Calculated properties

r2SCAN+rVV10 predicts that VMoO<sub>5</sub> (P4/n, No. 85) has a total spin moment of 0.00 μB/formula unit.
r2SCAN predicts that CsCl-type LiHg has a net moment of 0.00 μB/formula unit.
HSE06 gives Na<sub>2</sub>TeO<sub>3</sub> (P2<sub>1</sub>/c, No. 14) a total magnetic moment of 0.00 μB per formula unit.
r2SCAN+SOC predicts that FeSi (P6/mmm) (remark: other calculations of this phase find no net moment) has a magnetic moment of 1.36 μB per formula unit.
r2SCAN gives Mg<sub>4</sub>Cu<sub>20</sub>CdZn<sub>15</sub> (R-3m, No. 166) a magnetic moment of 0.00 μB/formula unit.
PBEsol+SOC predicts that U<sub>2</sub>Co<sub>3</sub>Ge (P6<sub>3</sub>/mmc, No. 194) (remark: doubtful) has a magnetic moment of 0.07 μB per formula unit.
r2SCAN gives K<sub>7</sub>BaW<sub>8</sub>O<sub>24</sub> (Pm-3m, No. 221) a net moment of 0.00 μB per formula unit.
r2SCAN+U gives Ni2WO6 (P312) a net magnetic moment of 2.00 μB per formula unit.